{"formula": "titanium oxide TiO", "sg": "R-3", "xc": "r2SCAN+U", "magnetic moment per formula unit [μB]": 0.00}
{"formula": "Nb2Ti3N5", "sg": "P-6m2", "xc": "r²SCAN", "remark": "another spin order may be lower", "magnetic moment per formula unit [μB]": 2.86}
{"formula": "yttrium iron rhodium silicide YFeRhSi2", "sg": "I-4m2", "xc": "r2SCAN+rVV10", "magnetic moment per formula unit [μB]": 0.00}
{"formula": "Sc2V3C4", "sg": "I4/m", "xc": "r²SCAN", "magnetic moment per formula unit [μB]": 0.00}
{"formula": "BaCaSn", "sg": "Pnma", "xc": "r2SCAN+rVV10", "magnetic moment per formula unit [μB]": 0.00}
{"formula": "KNi2P4", "sg": "I4/mmm", "xc": "PBEsol", "magnetic moment per formula unit [μB]": 0.00}
{"formula": "Ge1 Si3", "sg": "P-4m2", "xc": "HSE06", "magnetic moment per formula unit [μB]": 0.00}
{"formula": "PaPt3", "sg": "P63/mmc", "xc": "r²SCAN", "magnetic moment per formula unit [μB]": 0.00}